tetragonal yttrium tetraboride (YB4) (P4/mbm) by r2SCAN -> convex hull distance ΔE_hull 0.0 meV/atom, cohesive energy E_c 6.44 eV per atom, D(E_F) 0.10 per eV per atom, bare linear specific-heat coefficient γ_b 1.15 mJ/(mol K²), density 4.33 g cm⁻³ [observed: Sommerfeld coefficient = 1.45 mJ/(mol K²) (tetragonal, single crystal, specific heat), density = 4.36 g/cm³ (tetragonal, theoretical (X-ray) density)]
SrMg2Cu2 (C2/m) by r2SCAN -> convex hull distance ΔE_hull 48 meV/atom, cohesive energy E_c 2.67 eV per atom, D(E_F) 0.47 per eV per atom, bare linear specific-heat coefficient γ_b 5.50 mJ/(mol K²), density 3.80 g cm⁻³
Cu4AgIn (F-43m) by r2SCAN -> convex hull distance ΔE_hull 35 meV/atom, cohesive energy E_c 3.47 eV per atom, D(E_F) 0.34 per eV per atom, bare linear specific-heat coefficient γ_b 4.74 mJ/(mol K²), density 9.38 g cm⁻³
hexagonal InScZr6 (P-6m2) by r2SCAN -> convex hull distance ΔE_hull 49 meV/atom, cohesive energy E_c 5.19 eV per atom, D(E_F) 0.49 per eV per atom, bare linear specific-heat coefficient γ_b 9.12 mJ/(mol K²), density 6.37 g cm⁻³